DFT results

formula & symmetry & method & remark & result \\
\hline
monoclinic HgPuV2O8 & C2/m, monoclinic & r2SCAN & - & distance to the convex hull 24 meV per atom; cohesive energy Ec 5.39 eV/atom; density 5.53 g/cm^3; energy of formation including the spin-orbit interaction -2.423 eV/atom \\
trigonal CuScTe2 & P3m1, trigonal & r2SCAN+rVV10 & - & distance to the convex hull 36 meV per atom; cohesive energy Ec 4.23 eV/atom; density 5.91 g/cm^3; energy of formation including the spin-orbit interaction -0.880 eV/atom \\
tetragonal Rb2HgSnSe4 & I-42m, tetragonal & r2SCAN+rVV10 & - & distance to the convex hull 0.0 meV per atom; cohesive energy Ec 2.97 eV/atom; density 5.58 g/cm^3; energy of formation including the spin-orbit interaction -0.886 eV/atom \\
Tl2CrUCl8 & P-1 & r2SCAN+U+rVV10 & - & distance to the convex hull 58 meV per atom; density 4.68 g/cm^3; energy of formation including the spin-orbit interaction -1.557 eV/atom \\
monoclinic Na2HgGe2S6 & Cc, monoclinic & r2SCAN & - & distance to the convex hull 2 meV per atom; cohesive energy Ec 3.26 eV/atom; density 3.61 g/cm^3; energy of formation including the spin-orbit interaction -0.712 eV/atom \\
tetragonal Al2WO6 & P42/mnm, tetragonal & r2SCAN & - & distance to the convex hull 13 meV per atom; cohesive energy Ec 6.43 eV/atom; density 6.40 g/cm^3; energy of formation including the spin-orbit interaction -2.847 eV/atom \\
monoclinic PuBrCl2 & Cc, monoclinic & r2SCAN+U & - & distance to the convex hull 52 meV per atom; density 4.72 g/cm^3 \\
BaBi2Al4O12 & I4/m & r2SCAN & - & distance to the convex hull 11 meV per atom; cohesive energy Ec 5.34 eV/atom; density 6.27 g/cm^3; energy of formation including the spin-orbit interaction -2.398 eV/atom \\
monoclinic Na5SnAs3 & P21/c, monoclinic & r2SCAN & - & distance to the convex hull 0.0 meV per atom; cohesive energy Ec 2.47 eV/atom; density 3.45 g/cm^3; energy of formation including the spin-orbit interaction -0.556 eV/atom \\
HoInSe2 & R-3m & r2SCAN+rVV10 & 4f levels left out & distance to the convex hull 35 meV per atom; density 6.58 g/cm^3 \\
TlSrIO6 & P312 & r2SCAN & - & distance to the convex hull 8 meV per atom; cohesive energy Ec 3.66 eV/atom; density 6.19 g/cm^3; energy of formation including the spin-orbit interaction -1.178 eV/atom \\
triclinic C8H24N4O20P4 & P-1, triclinic & r2SCAN+rVV10 & - & distance to the convex hull 91 meV per atom; cohesive energy Ec 4.55 eV/atom; density 1.90 g/cm^3 \\
tetragonal Cs2Ba(O2)2 & I-42d, tetragonal & r2SCAN & - & distance to the convex hull 0.0 meV per atom; cohesive energy Ec 3.66 eV/atom; density 4.84 g/cm^3 \\
rhombohedral Cs8I4Cl3F & R-3m, rhombohedral & r2SCAN+rVV10 & - & distance to the convex hull 73 meV per atom; cohesive energy Ec 3.13 eV/atom; density 3.84 g/cm^3; energy of formation including the spin-orbit interaction -2.065 eV/atom \\
rhombohedral FeSc7Cl12 & R-3, rhombohedral & r2SCAN & - & distance to the convex hull 0.0 meV per atom; cohesive energy Ec 4.45 eV/atom; density 2.82 g/cm^3 \\
monoclinic Pt(HF2)F4 & C2/m, monoclinic & r2SCAN+rVV10 & - & distance to the convex hull 4 meV per atom; cohesive energy Ec 3.14 eV/atom; density 5.37 g/cm^3; energy of formation including the spin-orbit interaction -1.442 eV/atom \\